{"formula": "CsMgH3", "sg": "R-3m", "case": "H vacancy, site 18h at 0.14 0.86 0.56", "xc": "r²SCAN with HSE06 band edges", "remark": "further charges may be stable", "luminescence band width at 300 K for capture of a hole by the defect with charge 0 [eV]": 0.69}
{"formula": "SrPdF4", "sg": "I4/mcm", "case": "holes", "xc": "HSE06 + SOC", "remark": "The holes are so heavy that they may hop rather than move in bands, which the calculation assumes", "maximum S²σ/τ at 300 K [×10¹⁰ W/(m K² s)]": 6.5, "maximum S²σ/τ at 600 K [×10¹⁰ W/(m K² s)]": 4.4, "maximum S²σ/τ at 900 K [×10¹⁰ W/(m K² s)]": 3.1}
{"formula": "CrAmTeO6", "sg": "P-31c", "xc": "r²SCAN+U", "mh* (ab plane) [mₑ]": 22, "hole effective mass along c [mₑ]": 16}
{"formula": "Ti₃Rh₅", "sg": "Pbam", "xc": "r2SCAN", "CIELAB lightness L*": 80, "color coordinate a*": 1, "CIELAB b*": -2, "C*ab": 2}
{"formula": "TbCoC₂", "sg": "Amm2", "xc": "r2SCAN", "Re εr at 633 nm wavelength": 5.1, "dielectric loss factor ε″ at 633 nm wavelength": 11}
{"formula": "Sr₂ScSbO₆", "sg": "Fm3̄m", "xc": "r²SCAN+D3(BJ)", "atomic volume [Å³ per atom]": 13.0}
{"formula": "In₄Sn₂GaBi", "sg": "P4̄m2", "xc": "GAM", "remark": "doubtful: it includes the strain energy of another functional's geometry", "formation enthalpy [eV atom⁻¹]": 0.01}
{"formula": "Ag₂Ga₂Sn", "sg": "P4/mbm", "xc": "r2SCAN", "average Ag Bader charge [e]": -0.24, "average Ga Bader charge [e]": 0.18, "average Sn Bader charge [e]": 0.11}
{"formula": "Fe₇PtN₂", "sg": "Fm3̄m", "xc": "r2SCAN", "K0 [GPa]": 210}
{"formula": "YbPo", "sg": "Fm3̄m", "case": "free carriers (electrons)", "xc": "HSE06 + SOC", "thermopower S with 1e+19 carriers/cm³ at 900 K [μV K⁻¹]": -319, "thermopower S with 1e+20 carriers/cm³ at 900 K [μV K⁻¹]": -202, "thermopower S with 1e+21 carriers/cm³ at 900 K [μV K⁻¹]": -68}
{"formula": "CuPO₃", "sg": "C2/m", "xc": "r2SCAN", "electron effective mass me* at 4° to [101̄] [mₑ]": 0.50, "effective electron mass m*e (∥ [101]) [mₑ]": 1.0, "electron effective mass me* along the b direction [mₑ]": 1.1}
{"formula": "Bi4Cu3V2O14", "sg": "P-1", "xc": "r2SCAN", "me* [mₑ]": 17.00}
{"formula": "Zn₂Ti₃O₈", "sg": "C2/m", "xc": "r2SCAN", "static dielectric constant": 60.9}
{"formula": "indium(III) phosphate", "sg": "Pnma", "case": "temperature: 600 K", "xc": "r2SCAN", "lattice thermal conductivity (kL) [W/m·K]": 2.2, "lattice contribution to thermal conductivity in the isotopically pure limit [W/m·K]": 2.2, "lattice contribution to the thermal conductivity with 100 nm grains [W/m·K]": 1.8, "thermal diffusivity α (lattice only) [mm²/s]": 0.75, "CV per unit volume [MJ/(m³ K)]": 2.89, "anharmonic phonon linewidth as a percentage of phonon frequency (weighted by heat capacity)": 5.4}
{"formula": "CaMg₃Pt₂", "sg": "C2/m", "xc": "r2SCAN", "maximum ρλ over the transport axes [×10⁻¹⁶ Ω m²]": 25.5}
{"formula": "Sc3Zr", "sg": "P4/mmm", "case": "(110) surface, 9.0 Å film", "xc": "PET-OMat-S (machine-learned potential)", "surface energy σ [J/m^2]": 1.03}
{"formula": "La2YScO6", "sg": "P21/c", "xc": "r2SCAN", "one-dimensional rms displacement of La atoms at 0 K [angstrom]": 0.035, "one-dimensional rms displacement of Y atoms at 0 K [angstrom]": 0.034, "one-dimensional rms displacement of Sc atoms at 0 K [angstrom]": 0.040, "one-dimensional rms displacement of O atoms at 0 K [angstrom]": 0.060}
{"formula": "CaZrIr₂Al", "sg": "I4̄m2", "xc": "r2SCAN", "average Bader volume per Ca atom [Å^3]": 13.8, "average Bader volume per Zr atom [Å^3]": 14.4, "average Bader volume per Ir atom [Å^3]": 32.3, "average Bader volume per Al atom [Å^3]": 8.2}
{"formula": "Ir₃Te₂Se₆", "sg": "R3̄", "xc": "r2SCAN", "principal component of the electric field gradient at the tellurium site [×10²¹ V/m²]": 23.2, "Te quadrupolar asymmetry parameter ηQ": 0.00, "principal component of the electric field gradient at the selenium site [×10²¹ V/m²]": -31.0, "Se quadrupolar asymmetry parameter ηQ": 0.92}
{"formula": "Mn₂NiPt₉", "sg": "P4/mmm", "xc": "r2SCAN", "plasma energy ħω_p [eV]": 5.21, "root mean square (RMS) electron velocity on the Fermi surface [×10⁵ m/s]": 4.11, "ρ0λ product [×10⁻¹⁶ Ω m²]": 8.90, "minimum plasma energy ħω_p [eV]": 4.70, "maximum Drude plasma frequency [eV]": 5.45, "ρλ along the most favorable axis [×10⁻¹⁶ Ω m²]": 7.97}
{"formula": "MgNiPdO4", "sg": "Imma", "xc": "r²SCAN+U", "shear modulus [GPa]": 57.6, "modulus of elasticity in tension [GPa]": 155, "Poisson coefficient": 0.34, "mass density [g/cm³]": 5.52, "bulk modulus −V(∂P/∂V) [GPa]": 165, "AU": 0.77}
{"formula": "rhombohedral BiAlO3", "sg": "R3c", "case": "Bi vacancy, in the growth that favours it most", "xc": "r²SCAN with HSE06 band edges", "E_f(q = +1, EF = E_VBM) [eV]": 5.01, "E_f(q = -1, EF = E_VBM) [eV]": 6.53, "E_f(q = -2, EF = E_VBM) [eV]": 6.84, "E_f(q = -3, EF = E_VBM) [eV]": 7.56}
{"formula": "sodium aluminum double tungstate", "sg": "P3̄m1", "xc": "LDA", "remark": "doubtful: it includes the strain energy of another functional's geometry", "formation enthalpy [eV atom⁻¹]": -2.61}
{"formula": "Ni3Fe2V(PO4)6", "sg": "R3", "xc": "HSE06", "calculated Eg (one spin channel) [eV]": 2.29}